Calculated properties

When In3AlN3As (space group Pm) is calculated with r2SCAN meta-GGA, the density of states within about 0.2 eV of the Fermi level is 0.157 states/eV per atom.
When Ti$_3$Sn (space group Pm$\bar{3}$m) is calculated with OFR2, the density of states within about 0.2 eV of the Fermi level is 1.317 states/eV per atom.
We ran GGA-PBEsol on WIr$_2$Co (space group I4/mmm) and found that its density of states within about 0.2 eV of the Fermi level is 0.821 states/eV per atom, its mean Fermi velocity is 3.710 10⁵ m/s, its spin polarisation near the Fermi level is -11.02 %, its largest spin moment on one atom is 1.151 μB and its energy relative to the Cmcm structure is 66.51 meV/atom.
We ran r2SCAN meta-GGA on TaSi$_2$ (space group Cmcm) and found that its density of states within about 0.2 eV of the Fermi level is 0.369 states/eV per atom.
When Ta$_2$Mn (space group I4/mmm) is calculated with r2SCAN meta-GGA, the density of states within about 0.2 eV of the Fermi level is 0.344 states/eV per atom and the mean Fermi velocity is 6.523 10⁵ m/s.
We ran rev-vdW-DF2 on ZrPt$_2$S$_2$Se$_4$ (space group P3m1) and found that its density of states within about 0.2 eV of the Fermi level is 0.124 states/eV per atom.
When WTi$_2$Al$_3$ (space group Amm2) (+2.4% uniaxial deformation along [001]) is calculated with rSCAN, the density of states within about 0.2 eV of the Fermi level is 0.638 states/eV per atom.
We ran HSE06 hybrid DFT on SrMg$_2$InSn (space group I4mm) and found that its density of states within about 0.2 eV of the Fermi level is 0.219 states/eV per atom, its shear modulus (Hill average) is 30.11 GPa, its Young's modulus (Hill average) is 72.41 GPa, its elastic constant C11 is 76.13 GPa, its elastic constant C12 is 18.97 GPa and its elastic constant C13 is 20.75 GPa.
We ran HSE06 hybrid DFT on InGa2NSb2 (space group Cm) and found that its density of states within about 0.2 eV of the Fermi level is 0.076 states/eV per atom.
When LaPd2GeSb (space group P4/nmm) is calculated with HSE06 hybrid DFT, the density of states within about 0.2 eV of the Fermi level is 0.326 states/eV per atom.
When Ta$_2$NbAsP$_2$ (space group Amm2) is calculated with GGA-PBEsol, the density of states within about 0.2 eV of the Fermi level is 0.165 states/eV per atom, the shear modulus (Hill average) is 124.5 GPa, the Young's modulus (Hill average) is 309.5 GPa, the Drude plasma energy (mean over directions) is 2.010 eV, the resistivity times mean free path, ρλ (mean over directions) is 52.65 10⁻¹⁶ Ω m² and the Poisson's ratio (Hill average) is 0.243.
We ran GGA-PBEsol on VSTe (space group P2/m) and found that its density of states within about 0.2 eV of the Fermi level is 0.594 states/eV per atom, its spin polarisation near the Fermi level is -2.33 % and its largest spin moment on one atom is 1.055 μB.
We ran MS-PBEl on Cu$_3$SbS$_2$Te$_2$ (space group Cmm2) and found that its density of states within about 0.2 eV of the Fermi level is 0.258 states/eV per atom.
We ran HSE06 hybrid DFT on Zr$_2$AuCu (space group P4/mmm) (remark: doubtful) and found that its density of states within about 0.2 eV of the Fermi level is 0.867 states/eV per atom.
We ran vdW-DF-cx on Ti2RuRhCo2Al2 (space group P-4m2) and found that its density of states within about 0.2 eV of the Fermi level is 0.540 states/eV per atom and its largest spin moment on one atom is 0.000 μB.
We ran GGA-PBEsol on La3YO (space group Pm-3m) (on the lattice of La3InO) (remark: doubtful) and found that its density of states within about 0.2 eV of the Fermi level is 0.821 states/eV per atom.
We ran AM05 on TaCo$_3$ (space group I4/mmm) and found that its density of states within about 0.2 eV of the Fermi level is 1.270 states/eV per atom.
When Ga$_2$Al$_2$N$_3$As (space group P3m1) ((0001) biaxial strain, ε$_∥$ = +3%, ε$_⊥$ = 0) is calculated with optB88-vdW, the density of states within about 0.2 eV of the Fermi level is 0.087 states/eV per atom.
We ran GGA-PBEsol on TaPt$_5$ (space group C2/m) (+3% isotropic strain within the (001) plane) and found that its density of states within about 0.2 eV of the Fermi level is 0.685 states/eV per atom, its energy relative to the unstrained cell is 29.95 meV/atom and its mean in-plane stress, positive in tension is 10.00 GPa.
We ran optPBE-vdW on WS$_2$ (space group R$\bar{3}$m) and found that its density of states within about 0.2 eV of the Fermi level is 0.427 states/eV per atom and its mean Fermi velocity is 4.397 10⁵ m/s.
When Pt$_4$Cd$_3$Al (space group I4/mmm) is calculated with vdW-DF-cx, the density of states within about 0.2 eV of the Fermi level is 0.223 states/eV per atom.
We ran GGA-PBEsol on Ca$_2$TiRh$_3$ (space group R$\bar{3}$m) (+1.2% isotropic strain within the (11$\bar{2}$0) plane) and found that its density of states within about 0.2 eV of the Fermi level is 0.826 states/eV per atom, its energy relative to the unstrained cell is 2.998 meV/atom and its mean in-plane stress, positive in tension is 2.425 GPa.
We ran r2SCAN meta-GGA on TiTa$_3$Nb$_4$ (space group P4/mmm) and found that its density of states within about 0.2 eV of the Fermi level is 1.582 states/eV per atom.
When YHf$_2$Rh$_3$ (space group P4/mmm) is calculated with HSEsol, the density of states within about 0.2 eV of the Fermi level is 0.526 states/eV per atom.